First-principles data

Calculations on RuRhPt2 (I-4m2, No. 119) with r²SCAN yield a computed fundamental gap including spin–orbit effects of 0.00 eV. Calculations on CaPdZnAl (R3m, No. 160) with r²SCAN yield a Bader partial charge averaged over Ca sites of 1.42 e, a Bader partial charge averaged over Pd sites of -2.15 e, a Bader partial charge averaged over Zn sites of -0.55 e and a Bader partial charge averaged over Al sites of 1.28 e. Calculations on ZrTiSe3 (C2/m, No. 12) with r²SCAN yield an avg. spin mag. moment per Ti (own + induced) of 1.08 Bohr magnetons. With r²SCAN with hybrid band edges, we obtain for Hf0.5Mg0.5O1.29N0.14/GaN (remark: a learned potential made the glass) a VBO (hole barrier) of 0.647 eV.